Simulation summary

SrSc₂Te₄ in No. 62 by DFT (r2SCAN) => unit cell volume 872.5 Å³, number of formula units Z 4
RuTi₂C₂N in No. 164 by PET-OMat-S (machine-learned potential) => unit cell volume (Z = 1) 59.49 Å³